Calculated properties

We ran mBJ on Cs2K2Mg4SbAs3 (I4mm) and found that its calculated E_gap is 2.1 eV.